Simulation summary

| compound | space group | functional | remark | net magnetisation per formula unit [μ_B] |
|---|---|---|---|---|
| orthorhombic GeSr2 | - | r²SCAN | - | 0.00 |
| hexagonal Laves phase Fe2Nb | - | r²SCAN-L | in its own antiferromagnetic order | 0.00 |
| ThCu2Si2 | I4/mmm | r²SCAN | - | 0.00 |
| As3S4W2 | P312 | vdW-DF-cx | - | 0.00 |